PaSc3Rb4Se8 (space group R-3m) | r²SCAN+rVV10 | mean atoms-in-molecules (AIM) charge on Rb 0.77 e | mean atoms-in-molecules (AIM) charge on Sc 1.78 e | mean atoms-in-molecules (AIM) charge on Pa 2.04 e | mean atoms-in-molecules (AIM) charge on Se -1.31 e
C6H6BiCl4N3 (space group P-1) | r²SCAN+rVV10 | mean atoms-in-molecules (AIM) charge on Bi 1.72 e | mean atoms-in-molecules (AIM) charge on C 0.14 e | mean atoms-in-molecules (AIM) charge on N -0.51 e | mean atoms-in-molecules (AIM) charge on H 0.25 e | mean atoms-in-molecules (AIM) charge on Cl -0.64 e
Li2PbGeS4 (space group I-42m) | DFT-r2SCAN | mean atoms-in-molecules (AIM) charge on Li 0.89 e | mean atoms-in-molecules (AIM) charge on Pb 1.15 e | mean atoms-in-molecules (AIM) charge on Ge 1.45 e | mean atoms-in-molecules (AIM) charge on S -1.10 e
SrCa2PdPt8 (space group R-3m) | DFT-r2SCAN | mean atoms-in-molecules (AIM) charge on Sr 1.45 e | mean atoms-in-molecules (AIM) charge on Ca 1.43 e | mean atoms-in-molecules (AIM) charge on Pd -0.34 e | mean atoms-in-molecules (AIM) charge on Pt -0.50 e